First-principles data

La2 O4 Sr1 [Fd3̄m]
functional: r²SCAN
volume of the conventional unit cell (Z = 8): 1099 Å³

Bi3 O1 [P6₃/mcm]
functional: r²SCAN
volume of the conventional unit cell (Z = 2): 190.0 Å³
volume per atom: 23.75 Å³

Al1 Cl1 Cu1 N1 [R3m]
functional: GGA-PBEsol
volume of the conventional unit cell (hexagonal axes, Z = 3): 187.0 Å³
volume per atom: 15.59 Å³

Sr3LaTi4N8 [P21/m]
functional: r²SCAN
volume of the conventional unit cell: 458.6 Å³
number of atoms in the cell: 32
volume per atom: 14.33 Å³

S2 Sn1 [Ibam]
functional: rev-vdW-DF2
volume of the conventional unit cell (Z = 4): 350.6 Å³

Pb1 S2 Se1 Sn2 [Cmc2₁]
functional: PET-MAD-S 1.6 (machine-learned potential)
volume of the conventional unit cell: 668.4 Å³
number of formula units Z: 4
volume per atom: 27.85 Å³

Ru1 Sb2 Te1 [Immm]
functional: r²SCAN
volume of the conventional unit cell: 815.4 Å³
number of formula units Z: 8

CsCl-type InRh [Pm3̄m]
functional: GGA-PBEsol
volume of the conventional unit cell (2 atoms): 32.47 Å³

F6 S2 Sb1 [P2₁/c]
functional: r2SCAN+rVV10
volume of the conventional unit cell: 538.2 Å³
number of formula units Z: 4
volume per atom: 14.95 Å³

Mn1 S1 [P6₃/mmc]
functional: GGA-PBEsol
volume of the conventional unit cell: 53.63 Å³
number of formula units Z: 2

Mg2 N4 Si1 Sn1 [I4̄2m]
functional: PET-OMat-S+D3(BJ) (machine-learned potential)
volume of the conventional unit cell (16 atoms): 193.7 Å³

2H-AgFeO₂ [P6₃/mmc]
functional: r2SCAN+U
volume of the conventional unit cell: 99.84 Å³
number of atoms in the cell: 8